Computed values

La2Mo2Al2C (C2/m)
functional: r2SCAN
mean first-shell distance ⟨R⟩ for the Mo site: 2.084 Å